{"formula": "cubic Cr1 Ge1", "sg": "P213", "xc": "r²SCAN", "net magnetic moment [μB per formula unit]": 0.00}
{"formula": "Co5Ga4Ge", "sg": "R-3m", "xc": "r²SCAN", "net moment per formula unit [μB]": 0.00}
{"formula": "tetragonal Be1 Co1 Mn2", "sg": "P42/mnm", "xc": "r²SCAN", "magnetic moment per formula unit [μB]": 0.00}
{"formula": "trigonal O6 Rh2 Sr1", "sg": "P-31m", "xc": "WC", "net magnetic moment [μB/formula unit]": 0.46}
{"formula": "monoclinic Eu5 I3 O10 Se2", "sg": "C2/m", "xc": "r²SCAN", "magnetic moment [μB/formula unit]": 30.0}
{"formula": "tetragonal Cu2 Ni1 Ti1", "sg": "I4/mmm", "xc": "r²SCAN", "total magnetic moment [μB per formula unit]": 0.00}
{"formula": "rhombohedral Ca2 P4 Th3", "sg": "R-3m", "xc": "r²SCAN", "total magnetic moment per formula unit [μB]": 0.00}
{"formula": "cubic Laves phase NdIr2", "xc": "LDA+U", "remark": "other calculations of this phase find no net moment", "net moment per formula unit [μB]": 3.29}